Simulation summary

| Formula | Space group | Functional | Result |
|---|---|---|---|
| tetragonal La5SbTe4 | I4/mmm, No. 139 | r2SCAN+rVV10 | N(EF) with SOC 0.62 per eV per atom |
| YMnPt6 | P4/mmm | r2SCAN | N(EF) with SOC 0.84 per eV per atom; cohesive energy including spin-orbit coupling 5.50 eV per atom |
| tetragonal SrCuBiSb | P4/nmm, No. 129 | r2SCAN+rVV10 | N(EF) with SOC 0.44 per eV per atom |
| La3BiTe2 | P-3m1 | r2SCAN+rVV10 | N(EF) with SOC 0.53 per eV per atom |